Computed values

- Al1 Ba2 S5 Y1 [Cmc21, #36], temperature: 300 K: r2SCAN+rVV10 size of cubic forces relative to harmonic forces in per cent for classical thermal motion 19, percent of heat-carrying phonon scattering due to four-phonon processes 7, percentage of κ_lat carried by phonon coherences 4
- Nd1 S2 Tl1 [R-3m, #166], temperature: 300 K: r2SCAN+rVV10 size of cubic forces relative to harmonic forces in per cent for classical thermal motion 21, percent of heat-carrying phonon scattering due to four-phonon processes 19, percentage of κ_lat carried by phonon coherences 4
- Ru2Al3 [I4/mmm], at 300 K: r2SCAN size of cubic forces relative to harmonic forces in per cent for classical thermal motion 13, percent of heat-carrying phonon scattering due to four-phonon processes 4, percentage of κ_lat carried by phonon coherences 1
- Ag1 Al1 Se4 Si1 [I-4, #82], temperature: 300 K: r2SCAN+rVV10 size of cubic forces relative to harmonic forces in per cent for classical thermal motion 18, percent of heat-carrying phonon scattering due to four-phonon processes 14, percentage of κ_lat carried by phonon coherences 4
- Ca2 Ga2 O5 [Ima2, #46], temperature: 300 K: r2SCAN size of cubic forces relative to harmonic forces in per cent for classical thermal motion 17, percent of heat-carrying phonon scattering due to four-phonon processes 8, percentage of κ_lat carried by phonon coherences 20
- Ag1 O6 V2 [P-1, #2], temperature: 600 K: r2SCAN size of cubic forces relative to harmonic forces in per cent for classical thermal motion 22, percent of heat-carrying phonon scattering due to four-phonon processes 14, percentage of κ_lat carried by phonon coherences 20
- Be1 S2 Zn1 [R3m, #160], temperature: 600 K: r2SCAN size of cubic forces relative to harmonic forces in per cent for classical thermal motion 25, percent of heat-carrying phonon scattering due to four-phonon processes 13, percentage of κ_lat carried by phonon coherences 1
- Ge3 Mn5 [P63/mcm, #193], temperature: 600 K: r2SCAN size of cubic forces relative to harmonic forces in per cent for classical thermal motion 24, percent of heat-carrying phonon scattering due to four-phonon processes 19, percentage of κ_lat carried by phonon coherences 21
- MgB4O7 [Cmcm], at 600 K: r2SCAN size of cubic forces relative to harmonic forces in per cent for classical thermal motion 14, percent of heat-carrying phonon scattering due to four-phonon processes 5, percentage of κ_lat carried by phonon coherences 8
- Bi1 Ca2 N1 Zn1 [P4/mmm, #123], temperature: 600 K: r2SCAN size of cubic forces relative to harmonic forces in per cent for classical thermal motion 28, percent of heat-carrying phonon scattering due to four-phonon processes 26, percentage of κ_lat carried by phonon coherences 8
- Cu1 F2 O2 Sr2 [I4/mmm, #139], temperature: 600 K: r2SCAN size of cubic forces relative to harmonic forces in per cent for classical thermal motion 28, percent of heat-carrying phonon scattering due to four-phonon processes 13, percentage of κ_lat carried by phonon coherences 11
- NaV(SO4)2 [C2/m], at 300 K: r2SCAN+U size of cubic forces relative to harmonic forces in per cent for classical thermal motion 14
- TlCuAsO4 [C2/c], at 300 K: r2SCAN size of cubic forces relative to harmonic forces in per cent for classical thermal motion 17, percent of heat-carrying phonon scattering due to four-phonon processes 20, percentage of κ_lat carried by phonon coherences 21
- B6 Ba2 O12 Sr1 [R-3c, #167], temperature: 300 K: r2SCAN size of cubic forces relative to harmonic forces in per cent for classical thermal motion 13
- Ca1 Ge1 O6 W1 [P-31c, #163], temperature: 300 K: r2SCAN size of cubic forces relative to harmonic forces in per cent for classical thermal motion 14, percent of heat-carrying phonon scattering due to four-phonon processes 5, percentage of κ_lat carried by phonon coherences 8
- Co1 O14 S2 Tb2 Te2 [P-1, #2], temperature: 300 K: r2SCAN+U size of cubic forces relative to harmonic forces in per cent for classical thermal motion 14